DFT results

Q: What does r²SCAN give for CdBeO$_{2}$ (P4/nmm, no. 129)?
A: The unit-cell volume (8 atoms) is 88.48 Å³.

Task: estimate the EAM (force field) result for PdCoPt$_{4}$ (Pmmm, no. 47).
Answer: conventional cell volume 85.36 Å³ and number of atoms in the cell 6

Task: estimate the PW91 result for Na (C2/m).
Answer: cell volume V (6 atoms) 219.4 Å³

Task: estimate the HSE result for Mg$_{8}$SeTe$_{7}$ (Pmm2, no. 25).
Answer: unit cell volume 523.9 Å³ and number of formula units Z 1